Computed values

* LiY₂AgO₄ (C2, no. 5): r2SCAN ε_inf 4.27, lowest optical phonon frequency ω_opt(Γ) -14 cm-1, highest zone-centre vibrational frequency including the LO shift 580 cm-1
* CsNaHfF₆ (F4̄3m, no. 216): r2SCAN ε_inf 2.02
* LaMoBO₆ (P2₁, no. 4): HSE06 ε_inf 3.64, lowest optical phonon frequency ω_opt(Γ) 61 cm-1, highest zone-centre vibrational frequency including the LO shift 1474 cm-1
* ZnHfF₆ (P2₁/c, no. 14): r2SCAN ε_inf 2.16, lowest optical phonon frequency ω_opt(Γ) 43 cm-1, highest zone-centre vibrational frequency including the LO shift 657 cm-1
* KBF₄ (P4̄2₁c, no. 114): r2SCAN ε_inf 1.76, lowest optical phonon frequency ω_opt(Γ) 33 cm-1, highest zone-centre vibrational frequency including the LO shift 1147 cm-1
* BiAsTe₂S (P3m1, no. 156): r2SCAN ε_inf 22.30
* Be₂VO₃F₃ (C2, no. 5): r2SCAN ε_inf 2.40, lowest optical phonon frequency ω_opt(Γ) -39 cm-1, highest zone-centre vibrational frequency including the LO shift 1063 cm-1
* Rb₃Ca₂Cl₇ (I4/mmm, no. 139): r2SCAN ε_inf 2.45
* Ca₂SbBr (R3̄m, no. 166): r2SCAN ε_inf 5.97
* ZrCl₄ (I4₁/amd, no. 141): r2SCAN ε_inf 4.60
* K₂ZnTe₂ (Ibam, no. 72): r2SCAN ε_inf 4.55
* KSbF6 (Ia-3): r2SCAN ε_inf 1.95